DFT results

PET-MAD-S 1.6 (machine-learned potential) predicts that In4As2PSb [I-4] has a cell volume of 467.2 Å³ and a number of formula units Z of 2.

r²SCAN gives Cd₄SeSTe₂ [Pm, no. 6] a cell volume of 248.5 Å³, a number of formula units Z of 1 and a volume per atom of 31.07 Å³.

r²SCAN predicts that Y12Pd2In3 [I4/mmm] has a cell volume of 973.4 Å³ and a number of atoms in the cell of 34.

r2SCAN+rVV10 gives orthorhombic NaLiSnTe$_{2}$ [Pnma, orthorhombic] a cell volume of 569.2 Å³, a number of formula units Z of 4 and a volume per atom of 28.46 Å³.

GGA-PBEsol gives hexagonal In$_{7}$Sn [P-6m2, hexagonal] a cell volume of 204.5 Å³ and a number of formula units Z of 1.

GGA-PBEsol gives tetragonal LaTiIr$_{2}$Ga [I-4m2, tetragonal] a cell volume (10 atoms) of 188.6 Å³ and a volume per atom of 18.86 Å³.

HSE predicts that tetragonal Li$_{3}$PaO$_{4}$ [I4/mmm, tetragonal] has a cell volume (Z = 2) of 169.9 Å³.

HSE gives tetragonal Cs$_{2}$PbF$_{2}$I$_{4}$ [I4/mmm, tetragonal] a cell volume of 776.1 Å³ and a number of formula units Z of 2.

PET-OMat-S (machine-learned potential) gives tetragonal Ga$_{4}$SiGeTe$_{2}$ [I-4, tetragonal] a cell volume of 435.5 Å³ and a number of formula units Z of 2.

r²SCAN gives monoclinic Ba$_{2}$MgGa$_{2}$As$_{4}$ [C2/m, monoclinic] a cell volume of 464.6 Å³ and a number of formula units Z of 2.

GFN1-xTB (tight binding) gives AlB7As8 [Imm2] (remark: doubtful: it relaxed to a cell whose proportions differ from the given one's by over 8%) a cell volume (32 atoms) of 532.8 Å³.

BEEF-vdW predicts that CrPt4NiP [P4/mmm] has a cell volume of 104.2 Å³ and a number of atoms in the cell of 7.

r2SCAN+D4 gives cubic ScOBr (scandium oxide bromide) [P2$_{1}$3, cubic] a cell volume (12 atoms) of 195.2 Å³ and a volume per atom of 16.27 Å³.

SevenNet-l3i5 (machine-learned potential) predicts that tetragonal BaVCoP$_{2}$ [I-4m2, tetragonal] has a cell volume of 194.5 Å³ and a number of atoms in the cell of 10.

r²SCAN gives ZnBeTe2 [Pmn21] a cell volume (16 atoms) of 409.1 Å³.

r2SCAN+U gives spinel CoCr2O4 [Fd-3m] a cell volume (Z = 8) of 582.4 Å³ and a volume per atom of 10.40 Å³.

r2SCAN+rVV10 predicts that trigonal RbCaYCl$_{6}$ [P-31c, trigonal] has a cell volume of 582.3 Å³, a number of atoms in the cell of 18 and a volume per atom of 32.35 Å³.

GGA-PBEsol gives Sc4Si3GeO14 [P1] a cell volume of 255.4 Å³, a number of atoms in the cell of 22 and a volume per atom of 11.61 Å³.

PBE+D3(BJ) predicts that NbMoSe3Te [P3m1] has a cell volume (6 atoms) of 129.0 Å³.

r²SCAN gives hexagonal LiPtH [P-6m2, hexagonal] a cell volume of 60.78 Å³ and a number of formula units Z of 2.

PBE+D3(BJ) gives trigonal TiSSe [P3m1, trigonal] a cell volume (Z = 3) of 173.5 Å³ and a volume per atom of 19.28 Å³.

PET-MAD-S 1.6 (machine-learned potential) predicts that orthorhombic HfZrTiN$_{3}$ [Imm2, orthorhombic] has a cell volume (12 atoms) of 134.2 Å³ and a volume per atom of 11.18 Å³.

r2SCAN+rVV10 predicts that C12H24N6O6S4 [P-1] has a cell volume of 497.1 Å³ and a number of formula units Z of 1.

SevenNet-0 (machine-learned potential) gives ZnGd [Pm-3m] a cell volume (2 atoms) of 47.27 Å³.

GGA-PBEsol predicts that triclinic Ca$_{2}$MgAl$_{2}$Se$_{6}$ [P1, triclinic] has a cell volume (Z = 1) of 320.6 Å³.

r²SCAN predicts that monoclinic InGa$_{2}$Al$_{3}$As$_{2}$P$_{4}$ [Cm, monoclinic] has a cell volume of 529.3 Å³, a number of formula units Z of 2 and a volume per atom of 22.06 Å³.

GGA-PBEsol gives monoclinic GeSn$_{5}$N$_{8}$ [Pm, monoclinic] a cell volume of 218.6 Å³ and a number of formula units Z of 1.

r²SCAN gives cubic Co$_{2}$MnSn [Fm-3m, cubic] a cell volume (16 atoms) of 210.7 Å³.

r2SCAN+D3(BJ)-ATM+SOC predicts that trigonal Na$_{2}$ThSb$_{2}$ [P-3m1, trigonal] has a cell volume (Z = 1) of 155.8 Å³.

PET-OMat-S (machine-learned potential) predicts that tetragonal BaAl$_{2}$SnO$_{6}$ [P4/mmm, tetragonal] has a cell volume of 111.5 Å³, a number of atoms in the cell of 10 and a volume per atom of 11.15 Å³.

SevenNet-l3i5+D3(BJ) (machine-learned potential) predicts that BaAg2SnSe3Te [P1] has a cell volume (8 atoms) of 226.0 Å³ and a volume per atom of 28.25 Å³.

SevenNet-l3i5 (machine-learned potential) gives Zr3Mo2CrN6 [P3m1] (remark: not the ground state) a cell volume (12 atoms) of 133.0 Å³.